First-principles data

We ran BEEF-vdW on a two-dimensional (2D) nanosheet of Mn2Ga2Se5 (parallel-stacked bilayer, Se on top of Se) and found that its work function Φ is 4.30 eV.
We ran r2SCAN+rVV10 on the (10-1) surface of Sc6O5 (C2/m) and found that its work function Φ is 2.66 eV.
We ran DFT-r2SCAN on the (11-20) surface of CaMgAu2 (R-3m, #166) (7.0 Å slab) and found that its work function Φ is 3.08 eV.
We ran DFT-PBEsol on the (111) surface of Mg6Si2N (Fm-3m) (4.9 Å film) and found that its work function Φ is 3.58 eV.
When a sheet of CoO2 is calculated with r2SCAN+rVV10, the work function Φ is 8.01 eV.
When the (110) surface of Ca3Ir4Si4 (I-43m, #217) (Ir-terminated, with Si beneath) is calculated with DFT-r2SCAN, the work function Φ is 3.88 eV.
When the (100) surface of Hf2AlGe3 (Amm2) (ending in HfAlGe over HfGe2) is calculated with DFT-r2SCAN, the work function Φ is 4.27 eV.
When the (11-20) surface of Sc4InGeC2 (P-6m2, #187) (8.2 Å slab) is calculated with DFT (LDA), the work function Φ is 3.12 eV.
When the (110) surface of LiMn2Ga (F-43m, #216) is calculated with DFT-r2SCAN, the work function Φ is 4.13 eV.
We ran DFT-r2SCAN on the (111) surface of Nb5Si3 (I4/mcm, #140) and found that its work function Φ is 4.19 eV.
We ran DFT-r2SCAN on the (001) surface of Mg5AgIn4 (P4/mmm) (ending in In over Mg, In, Mg, In, Mg and Ag) and found that its work function Φ is 4.28 eV.
We ran r2SCAN+rVV10 on the (011) surface of InSn2As (Pmmn, #59) and found that its work function Φ is 4.27 eV.
When the (100) surface of RhAs3 (Im-3) (ending in half a plane of As over As and Rh) is calculated with DFT-r2SCAN, the work function Φ is 5.13 eV.
We ran DFT-r2SCAN on the (10-11) surface of Nb2Zn3Al (R-3m, #166) (Nb-terminated, with Zn beneath) and found that its work function Φ is 3.92 eV.
We ran DFT-r2SCAN on the (113) surface of Er3PdSn3 (C2/m, #12) and found that its work function Φ is 4.05 eV.
When a sheet of GeTiSe3 (R-3) (1 layer) is calculated with rVV10, the work function Φ is 4.81 eV.
When the (11-20) surface of CaAu2AgAl2 (P-3m1, #164) (6.6 Å slab) is calculated with DFT-r2SCAN, the work function Φ is 4.20 eV.
When the (0001) surface of TiNb4Te8 (P6_3/mmc, #194) is calculated with DFT-r2SCAN, the work function Φ is 3.73 eV.
When the Sb_Se defect (site 2 of 3) in a sheet of PtSSe (1/9 substitution) is calculated with DFT-PBEsol (remark: doubtful), the work function Φ is 5.30 eV.
When the (114) surface of MnFe2Co4Ge (I4/mmm) is calculated with DFT-r2SCAN, the work function Φ is 4.73 eV.
We ran vdW-DF3-opt2 on the (110) surface of Hf2RuRh (P4/mmm, #123) (4.5 Å slab) and found that its work function Φ is 4.29 eV.
When the (100) surface of Ca2Ni4ZnP3 (P-4m2) (ending in CaNi2P2 over CaNi2ZnP) is calculated with DFT-r2SCAN, the work function Φ is 3.86 eV.
When the (101) surface of Pt8In2As (P4/mmm) (ending in half a plane of Pt over Pt and Pt) is calculated with DFT-r2SCAN, the work function Φ is 4.92 eV.
When a (110) slab of YInBi2 (roughly 9 Å in thickness, outermost Y sites occupied by Lu) is calculated with MS0, the work function Φ is 3.89 eV.
We ran DFT-r2SCAN on the (001) surface of Bi5Cu4S10 (C2/m) (ending in S over Cu) and found that its work function Φ is 5.41 eV.
When the (11-20) surface of CoNiCu3 (R3m, #160) (5.0 Å slab) is calculated with SOGGA, the work function Φ is 4.45 eV.
When the (110) surface of Ca3LaIr (C2/m, #12) (terminated by 2 Ca, with Ir beneath) is calculated with DFT-r2SCAN, the work function Φ is 2.53 eV.
We ran MGGAC on the (100) surface of CsCo2P2 (I4/mmm, #139) (7.3 Å slab) and found that its work function Φ is 3.75 eV.
We ran DFT-r2SCAN on the (211) surface of A-site-ordered perovskite SrCu3Fe4O12 (O-terminated, with SrFe (out of SrCuFe2), O, O and O beneath) and found that its work function Φ is 4.59 eV.
We ran DFT-HSE06 on a (110) film of HfZrCSi (about 12 Å thick (on the ordered crystal's own axes), with Ge for the outermost Si) and found that its work function Φ is 4.74 eV.
When the (001) surface of HfZr2C2 (Fddd, #70) is calculated with DFT-r2SCAN, the work function Φ is 3.00 eV.
We ran DFT-r2SCAN on the (010) surface of SrCa2Ag (Cmcm, #63) (Sr-terminated, with 2 Ca beneath) and found that its work function Φ is 2.72 eV.